{"formula": "LuInBr6", "sg": "C2, #5", "xc": "r²SCAN+rVV10", "energy above hull [meV/atom]": 11, "cohesive energy [eV/atom]": 3.54, "density [g/cm³]": 5.02}
{"formula": "Rh2O3(II)-type gallium(III) oxide", "case": "biaxially strained by +0.5% in the (010) plane", "xc": "DFT-r2SCAN", "lowest optical phonon at the zone centre (negative if imaginary) [cm⁻¹]": 138.3}